First-principles data

1. CaAl2Sb2O7 (R32): r2SCAN+rVV10 unit cell volume (hexagonal axes) 537.8 Å³, number of formula units Z 3, volume per atom 14.94 Å³
2. CsC2O2 (No. 12): MS1 unit cell volume (Z = 4) 399.8 Å³, volume per atom 19.99 Å³